DFT results

We ran r²SCAN on tetragonal ZrIn3 (space group I4/mmm) and found that its work of adhesion to Zn(0001) by r2SCAN is 1.00 J/m², its energy of the interface with Zn(0001) by r2SCAN is 0.39 J/m² and its wetting ratio with Zn(0001) by r2SCAN is 1.29.